Computed values

Task: estimate the r2SCAN+rVV10 and r2SCAN result for Ba3SeS2 (space group #71).
Answer: Fröhlich electron-phonon coupling parameter for holes 2.90, hole polaron stabilization energy 85 meV and mean LO phonon frequency ωLO 28 meV